DFT results

compound, space group, method, result
Sr2RhPt3Sb4, P-4m2, r²SCAN, E_above_hull 28 meV/atom; E_coh 4.45 eV per atom; N(EF) 0.57 per eV per atom; Sommerfeld parameter γ from the bare DOS at EF 13.4 mJ/(mol K²); calculated density 9.69 g/cc; formation energy with SOC -0.805 eV per atom
intermetallic BaMg₆Ag₄, P6̄m2, r²SCAN, E_above_hull 31 meV/atom; E_coh 2.33 eV per atom; N(EF) 0.62 per eV per atom; Sommerfeld parameter γ from the bare DOS at EF 16.1 mJ/(mol K²); calculated density 4.73 g/cc
intermetallic ScHfIr₂, I4/mmm, r²SCAN, E_above_hull 23 meV/atom; E_coh 7.22 eV per atom; N(EF) 0.37 per eV per atom; Sommerfeld parameter γ from the bare DOS at EF 3.44 mJ/(mol K²); calculated density 14.86 g/cc; formation energy with SOC -1.055 eV per atom
intermetallic NbCuZn, I4mm, r²SCAN, E_above_hull 59 meV/atom; E_coh 4.00 eV per atom; N(EF) 0.50 per eV per atom; Sommerfeld parameter γ from the bare DOS at EF 3.51 mJ/(mol K²); calculated density 8.55 g/cc